Computed values

V2Re [P42/mnm, no. 136] by r2SCAN (remark: the magnetic order is undecided) → total magnetic moment 0.08 μB per formula unit
BaZnBi2 [I4/mmm, no. 139] by r²SCAN+rVV10 → magnetic moment per formula unit 0.00 μB
YTe [P63/mmc, no. 194] by r²SCAN+rVV10 → net moment per formula unit 0.00 μB
Mn2CoSi3 [P63/mcm] by r2SCAN → magnetic moment per formula unit 0.00 μB